According to DFT-PBEsol, HgZn2Se3 in Imm2 has a unit cell volume (Z = 2) of 292.4 Å³.
According to DFT-r2SCAN, Y2In2Ga in C2/m has a unit cell volume (20 atoms) of 498.2 Å³ and a volume per atom of 24.91 Å³.
At the PET-OMAD-S (machine-learned potential) level, Sn6GeSi3 in R3m shows a unit cell volume (hexagonal axes) of 858.7 Å³, a number of formula units Z of 3 and a volume per atom of 28.62 Å³.
At the MACE-MPA-0 (machine-learned potential) level, Ca2UCdO6 in Fm-3m shows a unit cell volume of 625.7 Å³, a number of formula units Z of 4 and a volume per atom of 15.64 Å³.
At the PET-OMat-S (machine-learned potential) level, Cu2ZnSiS2Te2 in C2 shows a unit cell volume of 358.1 Å³ and a number of atoms in the cell of 16.
At the DFT (LDA) level, AlInO3 in R3c shows a unit cell volume (hexagonal axes) of 297.1 Å³, a number of formula units Z of 6 and a volume per atom of 9.903 Å³.
At the DFT-r2SCAN level, calcium metaborate in Cccm shows a unit cell volume (Z = 4) of 268.9 Å³ and a volume per atom of 9.602 Å³.
At the MACE-MPA-0+D3(BJ) (machine-learned potential) level, Pb2HfSnO6 in I4mm shows a unit cell volume of 282.2 Å³ and a number of formula units Z of 2.
According to DFT-r2SCAN, Ru3Ni3Ge2Si2 in Cm has a unit cell volume of 274.5 Å³ and a number of formula units Z of 2.
According to DFT-PBE, sodium yttrium oxide in R-3m has a unit cell volume (hexagonal axes, 12 atoms) of 169.8 Å³.
At the r2SCAN+rVV10 level, Rb3Tb2HoTe6 in C2/m shows a unit cell volume of 880.3 Å³ and a number of formula units Z of 2.
At the DFT-r2SCAN level, Zn6Se3TeS2 in P2 shows a unit cell volume of 245.7 Å³ and a number of formula units Z of 1.
According to DFT-r2SCAN, antiperovskite Sc3InC in Pm-3m has a unit cell volume (Z = 1) of 93.75 Å³ and a volume per atom of 18.75 Å³.
According to vdW-DF-cx, ordered Hf0.5Zr0.5O2 in P-4m2 has a unit cell volume (6 atoms) of 66.81 Å³.
At the DFT-r2SCAN level, Co3Si6H in P-3m1 shows a unit cell volume (Z = 2) of 238.0 Å³ and a volume per atom of 11.90 Å³.
At the r2SCAN+U level, ZrV2O6 in Pbcn shows a unit cell volume of 367.2 Å³, a number of formula units Z of 4 and a volume per atom of 10.20 Å³.